Simulation summary

We ran r2SCAN on cubic Ta3Co3C in Fd-3m, cubic and found that its average volume per atom is 13 Å^3/atom. When monoclinic CaGe2O5 (under biaxial strain of +2% in the (001) plane) is calculated with HSE06, the calculated smallest direct gap is 4.409 eV.